| crystal | space group | system | functional | result |
|---|---|---|---|---|
| orthorhombic La(CN$_2$)F | Cmcm | fluorine self-interstitial (F$_{i}$) | r2SCAN with HSE06 band edges | ZPL position for electron capture by a center of charge 0 3.67 eV; reorganization energy for electron capture by the q = 0 defect 1.68 eV; PL peak position for radiative electron capture by the 0 charge state 1.99 eV; spectral width of the emission at T = 300 K (e⁻ capture, initial q = 0) 0.85 eV |
| tetragonal Pt$_{12}$Cu$_3$Ga | P4/mmm | - | r²SCAN | imaginary part of the interband dielectric function at 3 eV 11; imaginary part of the interband dielectric function at 5 eV 5.0 |